{"compound": "Sc2ZrP3", "space_group": "Pnma", "method": "DFT (r2SCAN)", "mean Bader basin volume (Sc) [Å³]": 10.5, "mean Bader basin volume (Zr) [Å³]": 13.5, "mean Bader basin volume (P) [Å³]": 25.8}
{"compound": "CrNi2Pd6", "space_group": "Fmmm", "method": "DFT (r2SCAN)", "mean Bader basin volume (Cr) [Å³]": 9.9, "mean Bader basin volume (Ni) [Å³]": 10.9, "mean Bader basin volume (Pd) [Å³]": 15.6}
{"compound": "CaAg2Au", "space_group": "Cmcm", "method": "DFT (r2SCAN)", "mean Bader basin volume (Ca) [Å³]": 14.3, "mean Bader basin volume (Ag) [Å³]": 23.1, "mean Bader basin volume (Au) [Å³]": 25.4}
{"compound": "LaAu10Bi", "space_group": "Pmmm", "method": "DFT (r2SCAN)", "mean Bader basin volume (La) [Å³]": 22.1, "mean Bader basin volume (Au) [Å³]": 20.2, "mean Bader basin volume (Bi) [Å³]": 27.6}
{"compound": "Sc3Co2Pt", "space_group": "P4/mmm", "method": "DFT (r2SCAN)", "mean Bader basin volume (Sc) [Å³]": 10.6, "mean Bader basin volume (Co) [Å³]": 20.6, "mean Bader basin volume (Pt) [Å³]": 24.9}
{"compound": "Y8As3S4", "space_group": "C2/m", "method": "DFT (r2SCAN)", "mean Bader basin volume (Y) [Å³]": 18.2, "mean Bader basin volume (As) [Å³]": 33.1, "mean Bader basin volume (S) [Å³]": 28.2}
{"compound": "ordered MnCoNiIn0.5Ga0.5", "space_group": "P-4m2", "method": "DFT (r2SCAN)", "mean Bader basin volume (Mn) [Å³]": 11.1, "mean Bader basin volume (Co) [Å³]": 12.7, "mean Bader basin volume (Ni) [Å³]": 13.1, "mean Bader basin volume (In) [Å³]": 15.3, "mean Bader basin volume (Ga) [Å³]": 12.4}
{"compound": "C5H5AgClN5O4", "space_group": "P-1", "method": "r²SCAN+rVV10", "mean Bader basin volume (Ag) [Å³]": 21.4, "mean Bader basin volume (C) [Å³]": 7.9, "mean Bader basin volume (O) [Å³]": 16.4, "mean Bader basin volume (N) [Å³]": 13.0, "mean Bader basin volume (H) [Å³]": 4.3, "mean Bader basin volume (Cl) [Å³]": 5.4}
{"compound": "NbVS4", "space_group": "Pm", "method": "r²SCAN+rVV10", "mean Bader basin volume (Nb) [Å³]": 12.1, "mean Bader basin volume (V) [Å³]": 9.3, "mean Bader basin volume (S) [Å³]": 22.8}
{"compound": "Rh2ZnB2", "space_group": "I4/mmm", "method": "DFT (r2SCAN)", "mean Bader basin volume (Rh) [Å³]": 15.1, "mean Bader basin volume (Zn) [Å³]": 11.4, "mean Bader basin volume (B) [Å³]": 6.3}
{"compound": "AlTaO4", "space_group": "Pbcn", "method": "DFT (r2SCAN)", "mean Bader basin volume (Al) [Å³]": 3.1, "mean Bader basin volume (Ta) [Å³]": 9.0, "mean Bader basin volume (O) [Å³]": 12.0}
{"compound": "Dy8CoGa3", "space_group": "P6_3mc", "method": "DFT (r2SCAN)", "mean Bader basin volume (Dy) [Å³]": 20.6, "mean Bader basin volume (Co) [Å³]": 29.1, "mean Bader basin volume (Ga) [Å³]": 34.1}
{"compound": "Yb3GeO", "space_group": "Pnma", "method": "DFT (r2SCAN)", "mean Bader basin volume (Yb) [Å³]": 17.3, "mean Bader basin volume (Ge) [Å³]": 37.0, "mean Bader basin volume (O) [Å³]": 12.7}
{"compound": "Zr2Se2S", "space_group": "C2/c", "method": "DFT (r2SCAN)", "mean Bader basin volume (Zr) [Å³]": 13.9, "mean Bader basin volume (Se) [Å³]": 29.3, "mean Bader basin volume (S) [Å³]": 25.6}
{"compound": "La2VZnN", "space_group": "P4/mmm", "method": "DFT (r2SCAN)", "mean Bader basin volume (La) [Å³]": 24.0, "mean Bader basin volume (V) [Å³]": 19.0, "mean Bader basin volume (Zn) [Å³]": 27.9, "mean Bader basin volume (N) [Å³]": 13.7}
{"compound": "LaPt3B", "space_group": "Imma", "method": "DFT (r2SCAN)", "mean Bader basin volume (La) [Å³]": 20.7, "mean Bader basin volume (Pt) [Å³]": 20.8, "mean Bader basin volume (B) [Å³]": 7.0}